compound; symmetry; functional; result
Ca5Ga3; I4/mcm, No. 140; PBE; conventional cell volume (Z = 4) 943.0 Å³
Fe3Pd5Al; C2; r2SCAN; unit cell volume (18 atoms) 252.4 Å³